Calculated properties

* La4Y2O9 [C2/m], (20-1) surface: G₀W₀@r2SCAN, with the vacuum from r2SCAN IP (G0W0, most stable surface) 7.06 eV
* orthorhombic KClO4, (001) face: band alignment in G0W0 (on r2SCAN's bands) IP (G0W0, most stable surface) 10.09 eV, electron affinity χ of the lowest-energy surface from G_0W_0 -0.19 eV
* Li2SrSiO4 [P3121], (10-10) face: band alignment in G0W0 (on r2SCAN's bands) IP (G0W0, most stable surface) 6.63 eV, electron affinity χ of the lowest-energy surface from G_0W_0 -1.24 eV